DFT results

Bi₂MgNiO₆ (P2₁/c) by r2SCAN+U -> formation energy relative to the convex hull 78 meV atom⁻¹, electronic DOS g(EF) 0.08 per eV per atom, γ_bare 1.8 mJ/(mol K²), theoretical density 8.41 g cm⁻³, DFT+SOC formation energy -1.411 eV/atom
Ag₆Au (R3̄m) by r2SCAN meta-GGA -> formation energy relative to the convex hull 34 meV atom⁻¹, cohesive energy (E_coh) 2.95 eV/atom, electronic DOS g(EF) 0.26 per eV per atom, γ_bare 4.20 mJ/(mol K²), theoretical density 11.49 g cm⁻³, DFT+SOC formation energy 0.000 eV/atom
UCo₂Zn₂₀ (Fd3̄m) by r2SCAN meta-GGA -> formation energy relative to the convex hull 11 meV atom⁻¹, cohesive energy (E_coh) 2.03 eV/atom, electronic DOS g(EF) 0.33 per eV per atom, γ_bare 17.7 mJ/(mol K²), theoretical density 8.26 g cm⁻³, DFT+SOC formation energy -0.099 eV/atom; vs observed: Sommerfeld coefficient = 299 mJ/(mol K²) (single crystal, specific heat)
La₈Co₂Ni (Cm) by r2SCAN meta-GGA -> formation energy relative to the convex hull 106 meV atom⁻¹, cohesive energy (E_coh) 4.13 eV/atom, electronic DOS g(EF) 1.00 per eV per atom, γ_bare 26.0 mJ/(mol K²), theoretical density 6.50 g cm⁻³
La2Pd4AgGa3 (P-4m2) by r2SCAN meta-GGA -> formation energy relative to the convex hull 32 meV atom⁻¹, cohesive energy (E_coh) 4.33 eV/atom, electronic DOS g(EF) 0.56 per eV per atom, γ_bare 13.1 mJ/(mol K²), theoretical density 8.51 g cm⁻³
Hf₂WMn₃ (R3̄m) by r2SCAN meta-GGA -> formation energy relative to the convex hull 70 meV atom⁻¹, cohesive energy (E_coh) 5.18 eV/atom, electronic DOS g(EF) 0.43 per eV per atom, γ_bare 6.06 mJ/(mol K²), theoretical density 12.58 g cm⁻³, DFT+SOC formation energy -0.118 eV/atom
Sn₅Sb (P6/mmm) by r2SCAN meta-GGA -> formation energy relative to the convex hull 143 meV atom⁻¹, cohesive energy (E_coh) 3.01 eV/atom, electronic DOS g(EF) 0.44 per eV per atom, γ_bare 6.24 mJ/(mol K²), theoretical density 7.08 g cm⁻³, DFT+SOC formation energy 0.139 eV/atom
Hf₄NbC₄ (I4/m) by r2SCAN meta-GGA -> formation energy relative to the convex hull 70 meV atom⁻¹, cohesive energy (E_coh) 7.83 eV/atom, electronic DOS g(EF) 0.46 per eV per atom, γ_bare 9.72 mJ/(mol K²), theoretical density 11.64 g cm⁻³, DFT+SOC formation energy -0.907 eV/atom